Simulation summary

| Crystal | Space group | Method | Resistivity times mean free path, ρλ (mean over directions) [10⁻¹⁶ Ω m²] | Resistivity times mean free path, ρλ (in the basal plane) [10⁻¹⁶ Ω m²] | Resistivity times mean free path, ρλ (along c) [10⁻¹⁶ Ω m²] | Poisson's ratio (Hill average) | Longitudinal speed of sound in a polycrystal [km/s] | Transverse speed of sound in a polycrystal [km/s] |
|---|---|---|---|---|---|---|---|---|
| tetragonal MgZr2Al | P4/mmm, no. 123 | PBEsol | 11.19 | 9.577 | 16.86 | 0.286 | 5.541 | 3.034 |